Q: What does r²SCAN give for amorphous SiO2/HfO2 with an oxide layer of 50% Dy and 50% Nd (remark: a learned potential made the glass)?
A: The Vth change is -0.592 V, the increase in total thickness (Δd) is 2.65 Å and the energy per cation relative to the crystalline oxide is -0.237 eV.

Task: estimate the r²SCAN result for an a-SiO$_2$/mostly crystalline HfO$_2$ interface with a 75/25 Ca/V mixed-oxide layer (remark: a learned potential made the glass).
Answer: Vth change -0.585 V, increase in total thickness (Δd) 2.359 Å and energy per cation relative to the crystalline oxide -0.680 eV

Q: What does r²SCAN give for an a-SiO$_2$/mostly crystalline HfO$_2$ interface with a 50/50 Dy/Pa mixed-oxide layer (remark: a learned potential made the glass)?
A: The Vth change is -0.192 V, the increase in total thickness (Δd) is 2.935 Å and the energy per cation relative to the crystalline oxide is 0.032 eV.

Task: estimate the r²SCAN result for amorphous SiO$_2$/predominantly crystalline HfO$_2$ with an oxide layer of thulium at 3.6×10¹⁴ cations/cm² (remark: a learned potential made the glass; this method failed its lab check).
Answer: Vth change -0.012 V, increase in total thickness (Δd) 1.276 Å and energy per cation relative to the crystalline oxide 0.211 eV